DFT results

HfCu2P2 in P-3m1; r2SCAN meta-GGA; incompressibility 142 GPa
Pd3La2Ge2 in C2/m; r2SCAN meta-GGA; electronic density of states at the Fermi level N(EF) 0.43 per eV per atom
AlV14 in P42/mnm; r2SCAN meta-GGA; NN V–V separation 2.33 Å; nearest-neighbour V–Al distance 2.55 Å
CsFeS2O8 in P-3; r2SCAN+SOC; magnetic anisotropy constant K 0.051 MJ/m³; MAE 0.058 meV per magnetic atom
ZnBaGe in P-6m2; r2SCAN meta-GGA; E_form -0.6 eV/atom
diamond-cubic Ge in Fd-3m, Ga on Ge's site next to Si on Ge's site; HSE06 hybrid DFT; Eb for Fermi energy at the valence band edge (> 0 is attractive) -0.02 eV; Eb for Fermi energy at mid-gap (> 0 is attractive) -0.02 eV; Eb for Fermi energy at the conduction band edge (> 0 is attractive) -0.02 eV; Eb for neutral defects (> 0 is attractive) -0.02 eV
VSnO4 in Cmmm; r2SCAN+U; total magnetic moment per atom 0.2 μB/atom
MgCaSi in P4/nmm; r2SCAN meta-GGA; incompressibility 52 GPa
Se(10-10) on La2O2S(01-11); r2SCAN+rVV10; work of separation 0.38 J/m²; smallest cross-interface atomic separation 2.63 Å; interfacial dipole energy 0.34 eV
LiZrIrSn in F-43m; r2SCAN meta-GGA; electron effective mass 0.54 m_0
GaTe in R3m; r2SCAN+rVV10; electron effective mass 0.27 m_0
TiTaCu2 in Pmmm; GGA-PBEsol; computed electronic band gap 0.0 eV
RbNiInCl6 in P312, (11-20) surface, 12.7 Å film; SOGGA; surface electron affinity 5.5 eV
MoCa2O5 in C2; r2SCAN+SOC; valence-band spin splitting 0.00 meV; spin splitting of the conduction band 70 meV; conduction-band spin-splitting constant α 0.40 eV Å
KNaBaSn in F-43m; GGA-PBEsol; lowest q = 0 optical phonon frequency ν_opt (minus sign if imaginary) 83.73 cm⁻¹
Zn3As2O8 in P21/c, hydrogen in an interstitial position (H_i), in the growth regime where the defect forms most readily; r2SCAN with HSE06 band edges (remark: further charges may be stable); E_form at the VBM (q = +1) -1.91 eV; E_form at the VBM (q = -1) 5.95 eV
Sn2K in P63/mmc; r2SCAN meta-GGA; reflectivity at 450 nm 64 %; reflectivity at 550 nm 66 %; reflectivity at 633 nm 68 %; reflectivity at 650 nm 70 %
Ba2V2O7 in C2/m; r2SCAN meta-GGA; V quadrupolar coupling magnitude 3.54 MHz; maximum vanadium nuclear quadrupole resonance (NQR) frequency 0.757 MHz
Mn4TaHf in P-6m2; r2SCAN meta-GGA; mean atomic volume 15 A^3/atom
V3GeSi5 in I4mm; GGA-PBEsol; DOS within ~0.2 eV of EF 0.407 states/eV per atom
Te2O3F2 in P-1, (001) slab, top layer F, then OF, from the bulk band edges; r2SCAN+rVV10; surface electron affinity 3.6 eV
InGeTe2 in R-3m; rev-vdW-DF2; lowest q = 0 optical phonon frequency ν_opt (minus sign if imaginary) 52.43 cm⁻¹
Co3O7P in R3m; HSE06 hybrid DFT; maximum absolute local magnetic moment on Co (atomic-sphere integration) 2.94 Bohr magnetons; maximum absolute local magnetic moment on O (atomic-sphere integration) 0.15 Bohr magnetons
Au2Pd3Mg in P-62m; r2SCAN meta-GGA; mean atomic volume 16 A^3/atom
SnSrBa in Pnma; r2SCAN+SOC (remark: The undoped crystal's own electrons and holes change the coefficient by 10 μV/K or more up to 10¹⁹ per cm³ at 600 K and up to 10²⁰ at 900 K, and the second set's often at heavier doping and lower temperature too. Those values, of which some even have their sign reversed, hang on the gap, and on giving electrons and holes the same relaxation time. r2SCAN usually makes a gap too narrow. HSE06 gives these bands a gap of 0.33 eV); intrinsic a-axis conductivity normalised by the relaxation time τ at 300 K 0.0074 ×10¹⁸ per Ω m s; intrinsic a-axis conductivity normalised by the relaxation time τ at 600 K 0.39 ×10¹⁸ per Ω m s; intrinsic a-axis conductivity normalised by the relaxation time τ at 900 K 1.8 ×10¹⁸ per Ω m s; undoped conductivity σ along lattice vector b divided by scattering time τ at 300 K 0.0034 ×10¹⁸ per Ω m s; undoped conductivity σ along lattice vector b divided by scattering time τ at 600 K 0.19 ×10¹⁸ per Ω m s; undoped conductivity σ along lattice vector b divided by scattering time τ at 900 K 0.89 ×10¹⁸ per Ω m s
GaZn2Nb in P4/mmm; GGA-PBEsol (remark: without LO-TO splitting); highest phonon wavenumber at q = 0 (without LO–TO splitting) 254 cm⁻¹
AuCu3-type In3Sc; r2SCAN meta-GGA; total magnetic moment per atom 0.0 μB/atom
YCs6S4 in P63mc; r2SCAN+rVV10; asymmetry parameter η of the Y EFG tensor 0.00
Te2SO7 in Pmn21; r2SCAN+rVV10; linear strain along a (%) per 1% increase in volume 0.06; percent change in lattice parameter b per 1% change in volume 0.44; percent expansion of the c axis for 1% volume expansion 0.50
NiGa4Al in I4/mcm; r2SCAN meta-GGA; mean atomic volume 16 A^3/atom
PtTe in R-3m, -2.4% [1-100] uniaxial strain; HSE06+D3(BJ); DOS within ~0.2 eV of EF 0.370 states/eV per atom; average vF 10.08 10⁵ m/s; E(ε) − E(0) 3.386 meV atom⁻¹; σ (uniaxial, tension positive) -2.128 GPa
CeYAl2O6 in Imm2; r2SCAN+U; energy above hull (E_hull) 25 meV atom⁻¹; calculated density 6.01 g/cm3